Computed values

formula, symmetry, functional, result
Tl3TaSe2(0001) surface, "R3m, rhombohedral", r2SCAN+rVV10, surface energy 0.4 J/m^2
TaTiGe2Si2, C2/m, DFT-r2SCAN, E_form -0.2 eV/atom